Computed values

According to HSE06, NaLiPbGeS<sub>4</sub> in I-4 has a volume of the unit cell (Z = 2) of 354.1 Å³.

According to rev-vdW-DF2, Ge<sub>2</sub>BiSb<sub>3</sub>Se<sub>8</sub> in Cm has a unit cell volume (28 atoms) of 712.0 Å³.

At the GGA-PBEsol level, TaTi<sub>3</sub>Si<sub>3</sub>Ge in Pmm2 shows a unit cell volume of 119.1 Å³ and a number of atoms in the cell of 8.

According to GGA-PBEsol, NbC in F-43m has a unit cell volume (Z = 4) of 110.5 Å³.

At the r2SCAN+U+rVV10 level, MnCrZrO7 in P-3 shows a unit cell volume (Z = 2) of 247.0 Å³.

At the r²SCAN level, alpha-Co in P6<sub>3</sub>/mmc shows a unit cell volume of 21.24 Å³, a number of atoms in the cell of 2 and a volume per atom of 10.62 Å³.

According to GGA-PBEsol, LiNiMo<sub>2</sub>N<sub>4</sub> in Pbcm has a volume of the conventional unit cell of 289.6 Å³ and a number of formula units Z of 4.

At the r²SCAN level, La<sub>2</sub>BiSb in P4/mmm shows a volume of the unit cell of 144.5 Å³ and a number of formula units Z of 1.